formula  space group  method  unit cell volume (6 atoms) [Å³]
ZrLiSb  P63/mmc  r2SCAN meta-GGA  117.8